Computed values

PET-OMat-S (machine-learned potential) predicts that Ca2Mn4PbGe3 in Amm2, no. 38 has a formation enthalpy of -0.2 eV/atom.
r²SCAN predicts that Ag2RhF8 in C2/m, no. 12 has a formation enthalpy of -1.5 eV/atom.
r²SCAN predicts that Tb4Fe2Ni2C4H in P4_2/mmc, no. 131 has a formation enthalpy of -0.4 eV/atom.
r²SCAN gives Sr2YPd4Sn3 in P-4m2, no. 115 a formation enthalpy of -0.8 eV/atom.
r²SCAN predicts that Ca3Ge in Pm-3m, no. 221 has a formation enthalpy of -0.4 eV/atom.
r²SCAN predicts that Na4RuH6 in R-3c, no. 167 has a formation enthalpy of -0.4 eV/atom.
r2SCAN+rVV10 gives IrGa15Si8Te8 in C2, no. 5 a formation enthalpy of -0.1 eV/atom.
r2SCAN+rVV10 predicts that K2Ag2CaCl6 in C2/m, no. 12 has a formation enthalpy of -1.8 eV/atom.
BEEF-vdW predicts that In4Sn4Bi3Sb in P-43m, no. 215 has a formation enthalpy of 0.1 eV/atom.
r2SCAN+rVV10 predicts that V6GaAs in P4/mmm has a formation enthalpy of -0.2 eV/atom.
r²SCAN gives YSc2Zn9 in R-3m, no. 166 a formation enthalpy of -0.4 eV/atom.
r²SCAN predicts that Ir2TlAs2 in I4/mmm, no. 139 has a formation enthalpy of -0.2 eV/atom.
optB86b-vdW predicts that NbRu2CN2 in Amm2, no. 38 (remark: doubtful: it includes the strain energy of another functional's geometry) has a formation enthalpy of -0.1 eV/atom.
MACE-MPA-0 (machine-learned potential) gives TiFe2Co2Au in Imm2, no. 44 a formation enthalpy of -0.2 eV/atom.
r²SCAN gives La2MnIr3As4 in P-4m2, no. 115 a formation enthalpy of -0.9 eV/atom.
r2SCAN+rVV10 predicts that Tl2Ba2S3 in C2/m, no. 12 has a formation enthalpy of -1.5 eV/atom.